When Ra3Sr2CaSe3Te3 [Cm] is calculated with HSE06 (remark: doubtful: it includes the strain energy of another functional's geometry), the energy of mixing from RaSrSeTe and RaCaSeTe in the R3m structure is 3.371 meV/atom.